At the DFT-PBE level, LuRu3B2 in P6/mmm shows a cell volume (6 atoms) of 78.48 Å³ and a volume per atom of 13.08 Å³.
At the DFT-HSE06 level, Sr2YSbO6 in P21/c shows a volume of the unit cell (Z = 2) of 279.5 Å³.
At the r2SCAN+U+rVV10 level, NH4V3O7 in P-1, triclinic shows a unit cell volume of 290.1 Å³ and a number of formula units Z of 2.
At the DFT-HSE06 level, CdZn3S4 in P-43m shows a cell volume of 170.1 Å³ and a number of formula units Z of 1.